Calculated properties

PBEsol run on Ba2La3AsSe2S2 [I4/mmm] finished: net magnetization = 0.0 μ_B/atom
r2SCAN+rVV10 run on ordered Cs2AgSb0.5P0.5 [Amm2] finished: average Bader charge of Cs = 0.70 e, average Bader charge of Ag = -0.27 e, average Bader charge of Sb = -1.06 e, average Bader charge of P = -1.18 e